DFT results

| crystal | symmetry | case | theory | remark | result |
|---|---|---|---|---|---|
| epsilon1-Cu3Ge | Pmmn | - | r²SCAN | - | bulk modulus B0 144 GPa |
| amorphous Nb2O5 | - | C on O's site, mean over sites | HSE | this method failed its lab check; a learned potential made the glass; the carrier often lies away from the defect | trap level Et − Ev (0/1-) 3.98 eV; trap depth Ec − Et (0/1-) 0.34 eV; trap level Et − Ev (1-/2-) 3.58 eV; trap depth Ec − Et (1-/2-) 0.74 eV |
| K4Au2IBr | P2/m | - | r2SCAN+rVV10 | - | electron DOS effective mass 0.61 m₀; conduction band effective density of states Nc at 300 K 1.2e+19 cm⁻³; energy separation to the next conduction band 0.12 eV; effective mass of holes 3.5 m₀; density-of-states mass md* for holes 4.1 m₀; valence band effective density of states Nv at 300 K 2.1e+20 cm⁻³ |
| amorphous Fe71P18Mo6B5 | - | - | r²SCAN | a learned potential made the glass | isochoric specific heat capacity from harmonic phonons at 500 K 0.465 J g⁻¹ K⁻¹; isochoric specific heat capacity from harmonic phonons at 600 K 0.471 J g⁻¹ K⁻¹ |
| columbite-type magnesium metavanadate | Pbcn | antisite vanadium on the Mg sublattice | r2SCAN with HSE06 band edges | - | no. of unpaired electrons for defect charge +3 0.00; no. of unpaired electrons for defect charge +2 1; no. of unpaired electrons for defect charge +1 2; no. of unpaired electrons for defect charge 0 3; no. of unpaired electrons for defect charge -1 4; no. of unpaired electrons for defect charge -2 5 |
| ScMnPt2 | Pmmm | - | r²SCAN | - | computed band gap with SOC 0.00 eV |
| Ba2CrN3 | P-1 | - | r²SCAN | - | per-atom electron population of the occupied Ba(5p) states 5.9; centroid of the occupied Ba 5p PDOS (E_VBM = 0) -13.11 eV; per-atom electron population of the occupied Cr(3d) states 4.3; centroid of the occupied Cr 3d PDOS (E_VBM = 0) -3.52 eV; per-atom electron population of the occupied N(2p) states 4.2; centroid of the occupied N 2p PDOS (E_VBM = 0) -3.04 eV |
| CaCu2V2O8 | P-1 | - | r2SCAN+U | - | bulk modulus B0 83 GPa |
| Tl2CeNpO6 | Fm-3m | - | r2SCAN+U | - | main component Vzz of the EFG tensor at Tl 0.00 ×10²¹ V/m²; main component Vzz of the EFG tensor at O 2.54 ×10²¹ V/m²; (Vxx − Vyy)/Vzz at the O site 0.00; magnitude of CQ(O) 1.57 MHz; highest zero-field quadrupole resonance frequency of the O nuclei 0.471 MHz |
| Ca3Sn4Te8 | C2/m | - | r2SCAN+rVV10 | - | resistivity–mean free path product along the worst axis 88.7 ×10⁻¹⁶ Ω m² |
| Cs2MnNbSe4 | Fddd | - | r2SCAN+rVV10 | - | energy above the convex hull 72 meV per atom; atomization energy per atom 4.04 eV atom⁻¹; ρ_calc 4.45 g cm⁻³ |
| TlPd3O4 | Fm-3m | - | r²SCAN | - | volume per atom 13.9 Å³ per atom |
| Ni2PtGe | P4/mmm | - | r²SCAN | - | per-atom electron population of the occupied Ge(4p) states 2.9; germanium 4p band centre (filled states only, Fermi level at zero) -5.25 eV |
| RhIn3 | Cmcm | - | r²SCAN | - | bare Drude plasma energy 4.53 eV; minimum unscreened plasma energy over polarizations 3.91 eV; lowest plasmon energy 12.64 eV; solar absorptance of an opaque sample 40 %; light transmittance τv of a 10 nm layer 18 %; width of the energy range where the principal components of Re ε differ in sign 0.00 eV |
| Li8Ta2O9 | P-1 | - | r²SCAN | - | volume per atom 9.5 Å³ per atom |
| C-H-Si glass (13 at.% H and 11 at.% Si, balance C, 2.675 g/cm3) | - | - | r2SCAN+rVV10 | a learned potential made the glass; this method failed its lab check; its conductivities tend to be low | diffuson thermal conductivity (Allen-Feldman) at 300 K 1.43 W/(m·K); coefficient of thermal diffusivity at 300 K 0.710 mm²/s |